ordered Ga0.5Al0.5Sb [No. 122], Si_Ga, under the most favorable growth conditions for the defect | r²SCAN+rVV10 with HSE06 band edges | E_form (E_F at midgap) 0.93 eV
Au2O3 [No. 43] | r2SCAN | rms atomic displacement of gold per Cartesian direction at 0 K 0.028 angstrom | rms atomic displacement of oxygen per Cartesian direction at 0 K 0.052 angstrom
AgSn2Sb [P4/mmm] | LDA | average DOS within approximately ±0.2 eV of the Fermi level 0.465 states/eV per atom | mean magnitude of the group velocity on the Fermi surface 10.71 10⁵ m/s
Ca(ClO2)2 [No. 68], at T = 600 K | r²SCAN+rVV10 | lattice thermal conductivity 2.1 W/m-K | lattice thermal conductivity κ_pure of isotopically pure material 2.1 W/m-K | lattice contribution to the thermal conductivity with 100 nm grains 1.9 W/m-K | lattice component of thermal diffusivity 0.76 mm²/s | constant-volume volumetric heat capacity ρc_v 2.73 MJ/(m³ K) | heat-capacity-weighted anharmonic linewidth-to-frequency ratio in percent 5.7
Ag3PuF8 [No. 12] | r²SCAN+U | net spin moment 0.2 μB per atom
MgSbSe2I [No. 12], (100)-oriented surface, d_slab = 19.8 Å | r2SCAN | conduction band minimum below the vacuum level 4.5 eV
LiRu3O8 [P21/c] | r2SCAN | net spin moment 0.0 μB per atom
KRhS2 [No. 164] | vdW-DF-cx | conduction-band effective mass 0.44 m_0
tetragonal MnPt(110)/trigonal Si3N4(10-10) interface | r²SCAN+rVV10 | shortest nearest-neighbor distance across the interface 1.90 angstrom | interface dipole Δ -1.79 eV
RbBiCdTe3 [P21/m] | r²SCAN+rVV10 | rubidium electric field gradient (V_zz) -0.44 ×10²¹ V/m² | Rb-site field-gradient asymmetry parameter 0.77 | magnitude of the Rb quadrupole coupling constant 1.43 MHz | highest Rb NQR frequency 0.780 MHz | bismuth electric field gradient (V_zz) -10.8 ×10²¹ V/m² | Bi-site field-gradient asymmetry parameter 0.02
ZrTiSbAs [No. 187] | r2SCAN | Zr 4d electron count per atom (filled states) 3.2 | Zr 4d-band center vs. E_F (occupied states) -2.67 eV | Ti 3d electron count per atom (filled states) 3.0 | Ti 3d-band center vs. E_F (occupied states) -2.17 eV | Sb 5s electron count per atom (filled states) 1.6 | Sb 5s-band center vs. E_F (occupied states) -9.77 eV
Sc2In2AlN5 [R-3m] | r2SCAN | conduction-band effective mass 0.49 m_0
Na2TlAsBr6 [No. 146] | r²SCAN with spin–orbit coupling | r2SCAN band gap with spin-orbit coupling 2.24 eV
LaNiGe2 [Cmmm] | r2SCAN | average Bader charge of La 1.50 e | average Bader charge of Ni -0.34 e | average Bader charge of Ge -0.58 e
Ba3Sc4O9 [No. 148] | r2SCAN | mass per unit volume 5.30 g cm⁻³ | energy relative to competing phases -15 meV atom⁻¹ | atomisation energy per atom 6.51 eV/atom
Ba2PH [No. 14] | r²SCAN+rVV10 | energy above the hull (EAH) 9 meV atom⁻¹ | atomisation energy per atom 3.63 eV/atom | mass per unit volume 4.36 g cm⁻³
TiRe8Si [No. 6] | a learned potential, on a structure that the potential relaxed and DFT didn't | equilibrium volume V_0 from ML force field relaxation only (no DFT relaxation) 14.58 A^3/atom | MLIP formation energy (MLIP-relaxed structure, no DFT relaxation) -0.079 eV/atom | MLIP energy above competing phases (MLIP-relaxed structure, no DFT relaxation) 133 meV atom⁻¹
MgHf2TiN4 [Imma] | r2SCAN | λ_dip (reflectance) 520 nm | R_min at the reflectivity dip 13 %
Cs2CaNb2O7 [No. 139] | r²SCAN shifted to the HSE06 gap | ordinary index n_o at 589 nm (E ⊥ c) 2.09 | refractive index along the c axis at 589 nm 2.15
In2STe2 [Imm2] | PBEsol | formation energy from the elements -0.3 eV/atom
Ta2Mo [No. 139] | r2SCAN | volume-specific absorption cross-section σ_abs/V of a small sphere in H₂O (400–700 nm) 11 μm²/μm³ | volume-specific absorption cross-section σ_abs/V of a small sphere in H₂O (700–1350 nm) 5.0 μm²/μm³
rhombohedral PtTe(0001)/monoclinic Ta2O5(110) interface | r²SCAN+rVV10 (remark: this method failed a lab check: work of separation) | work of separation 0.51 J m-2
InPO4·H2O [No. 2] | r2SCAN | calculated VBM–CBM gap 4.3 eV
Sc2Ti2SiGe [Imma] | HSE06 | calculated VBM–CBM gap 0.0 eV
zinc-blende ZnS, nearest-neighbor Vac_Zn–H_i pair | HSE06 (remark: shallow levels aren't counted) | minimum stable defect charge q -1 e
perovskite LiNiH3 | r²SCAN with spin–orbit coupling (remark: The undoped crystal's own electrons and holes change the coefficient by 10 μV/K or more up to 10²¹ per cm³ at 300 K, up to 10²¹ at 600 K and up to 10²¹ at 900 K, and the second set's often at heavier doping and lower temperature too. Those values, of which some even have their sign reversed, hang on the overlap, and on giving electrons and holes the same relaxation time. r2SCAN can close a real gap. HSE06 gives these bands no gap) | undoped thermopower S at 300 K with relaxation time inversely proportional to the DOS -4 μV/K | undoped thermopower S at 600 K with relaxation time inversely proportional to the DOS -8 μV/K | undoped thermopower S at 900 K with relaxation time inversely proportional to the DOS -12 μV/K
CsYZnTe3 [Cmcm] | HSE06+D3 | calculated VBM–CBM gap 2.0 eV
CaMgSi2P4 [No. 82] | r²SCAN shifted to the HSE06 gap | ordinary index n_o at 589 nm (E ⊥ c) 3.29 | refractive index along the c axis at 589 nm 3.20
PdAl [P213], +2.25% shear strain between [110] and [001] | MEAM (force field) | strain-induced change in total energy 0.838 meV atom⁻¹ | shear stress 0.880 GPa
LaYPd2Ga2 [No. 164] | r2SCAN | DOS at the Fermi level 0.82 per eV per atom
Ba4Ag3Sn [No. 25] | r2SCAN | elastic constant C11 39.3 GPa | elastic constant C12 16.3 GPa | elastic constant C13 18.2 GPa | elastic constant C22 45.8 GPa | elastic constant C23 16.2 GPa | elastic constant C33 34.3 GPa
Ag3Ga2Al6 [No. 166] | r2SCAN | Al 3p electron count per atom (filled states) 2.2 | Al 3p-band center vs. E_F (occupied states) -4.35 eV